Ba5Mg30P7 (P4/mmm)
functional: r2SCAN
unit-cell volume (Z = 1): 1025 Å³

Hg2TeS (No. 115)
functional: LDA
unit-cell volume (4 atoms): 116.5 Å³
volume per atom: 29.13 Å³

Na2NiZnO4 (P2/m)
functional: HISS
unit-cell volume: 78.99 Å³
number of formula units Z: 1

vacancy-ordered double perovskite rubidium hexachlorostannate(IV)
functional: PBEsol
unit-cell volume (Z = 4): 1020 Å³

Zr5Si (No. 155)
functional: OFR2
unit-cell volume (hexagonal axes): 377.9 Å³
number of atoms in the cell: 18

Pt2CuAl (No. 139)
functional: PBEsol
unit-cell volume: 109.0 Å³
number of atoms in the cell: 8

C15 LaNi2 (Fd-3m)
functional: r2SCAN
unit-cell volume (Z = 8): 390.7 Å³

Mg3SeBr4 (No. 24)
functional: PBE
unit-cell volume (Z = 4): 1273 Å³

MnZnS2 (P-3m1)
functional: PBEsol
remark: not the ground state
unit-cell volume (4 atoms): 64.80 Å³

BaRhIrSn2 (No. 119)
functional: LDA
unit-cell volume (Z = 2): 228.0 Å³

InOBr (indium oxide bromide) (No. 59)
functional: PBE
unit-cell volume (Z = 2): 148.1 Å³
volume per atom: 24.68 Å³

Mg2Pt4AlGa3 (No. 42)
functional: PBEsol
unit-cell volume: 1324 Å³
number of atoms in the cell: 80

HgAl4As4S (No. 160)
functional: r2SCAN
unit-cell volume (hexagonal axes, 30 atoms): 700.8 Å³

Rb2InBiBr6 (No. 146)
functional: PET-MAD-S 1.6 (machine-learned potential)
unit-cell volume (hexagonal axes, 30 atoms): 1192 Å³

Ba2ZrBiO6 (No. 14)
functional: PBEsol
unit-cell volume (Z = 2): 310.0 Å³
volume per atom: 15.50 Å³

HgCdSeTe (No. 160)
functional: Stillinger-Weber (force field)
unit-cell volume (hexagonal axes, 12 atoms): 370.8 Å³

orthorhombic YFO
functional: PBEsol
unit-cell volume: 219.2 Å³
number of atoms in the cell: 20

MgY2Te4 (No. 166)
functional: HSE06+D3
unit-cell volume (hexagonal axes, Z = 3): 674.9 Å³
volume per atom: 32.14 Å³

CoCu (Cmmm)
functional: PBEsol
unit-cell volume (4 atoms): 43.81 Å³

YAgSnPbS4 (P2/m)
functional: r2SCAN
unit-cell volume: 188.5 Å³
number of atoms in the cell: 8

BaLu2ZnO5 (No. 62)
functional: r2SCAN
unit-cell volume (36 atoms): 477.4 Å³
volume per atom: 13.26 Å³

Zr7W6O30 (No. 143)
functional: vdW-DF3-opt1
unit-cell volume: 594.7 Å³
number of atoms in the cell: 43
volume per atom: 13.83 Å³

TlCu3Se2 (No. 12)
functional: r2SCANh
unit-cell volume: 475.0 Å³
number of formula units Z: 4

GaAl2B3N6 (No. 38)
functional: PET-OMAD-S+D3(BJ) (machine-learned potential)
unit-cell volume: 261.3 Å³
number of formula units Z: 2